- C₄H₆NO₅Rh (P2₁/c): r²SCAN+rVV10 average volume per atom 10.1 Å³/atom
- Hf₂RhCu (P4/mmm): r2SCAN meta-GGA enthalpy of formation -0.49 eV per atom